First-principles data

DFT (r2SCAN) run on half-Heusler MgNiSb [F-43m], (110) surface, ending in MgNiSb over MgNiSb finished: surface formation energy = 1.10 J m⁻²
DFT (LDA) run on AgZn₂InS₄ [I-42m, no. 121], (102) surface finished: surface formation energy = 0.58 J m⁻²